## Ag₃Ga₄ [C2/m, monoclinic]
r2SCAN meta-GGA results
width of hyperbolic range: 0.00 eV
mean interband ε2 from 800 to 2500 nm: 70

## CdScSn [Cmmm, orthorhombic]
r2SCAN meta-GGA results
width of hyperbolic range: 0.00 eV
mean interband ε2 from 800 to 2500 nm: 34

## AlAu₂In [P2₁/m, monoclinic]
r2SCAN meta-GGA results
width of hyperbolic range: 0.00 eV
mean interband ε2 from 800 to 2500 nm: 55

## Al₈Ru [I4/mmm, tetragonal]
r2SCAN meta-GGA results
width of hyperbolic range: 0.00 eV
mean interband ε2 from 800 to 2500 nm: 74

## AuSb₂Sn₂ [Pbam, orthorhombic]
r²SCAN+rVV10 results
width of hyperbolic range: 0.00 eV
mean interband ε2 from 800 to 2500 nm: 65

## Ag₆Ba₂GaMg [R-3m, rhombohedral]
r2SCAN meta-GGA results
width of hyperbolic range: 0.00 eV
mean interband ε2 from 800 to 2500 nm: 40

## Ca₂Cu₄Ga₃Zn [P-4m2, tetragonal]
r2SCAN meta-GGA results
width of hyperbolic range: 0.00 eV
mean interband ε2 from 800 to 2500 nm: 36

## VRuAg2 [P4/nmm]
r2SCAN meta-GGA results
width of hyperbolic range: 0.00 eV
mean interband ε2 from 800 to 2500 nm: 52

## Ag₉BaZn₃ [C2/m, monoclinic]
r2SCAN meta-GGA results
width of hyperbolic range: 0.00 eV
mean interband ε2 from 800 to 2500 nm: 45

## InLaPt₂ [P6₃/mmc, hexagonal]
r2SCAN meta-GGA results
width of hyperbolic range: 0.00 eV
mean interband ε2 from 800 to 2500 nm: 36

## AsBaNi₂Sb [P4/nmm, tetragonal]
r2SCAN meta-GGA results
width of hyperbolic range: 0.00 eV
mean interband ε2 from 800 to 2500 nm: 24

## PuScSe₂ [R-3m, rhombohedral]
r2SCAN meta-GGA results
width of hyperbolic range: 0.00 eV
mean interband ε2 from 800 to 2500 nm: 22

## Au₆CaSc₅ [Immm, orthorhombic]
r2SCAN meta-GGA results
width of hyperbolic range: 0.00 eV
mean interband ε2 from 800 to 2500 nm: 21

## CS₂Sc₃ [C2/m, monoclinic]
r2SCAN meta-GGA results
width of hyperbolic range: 0.14 eV
mean interband ε2 from 800 to 2500 nm: 1.3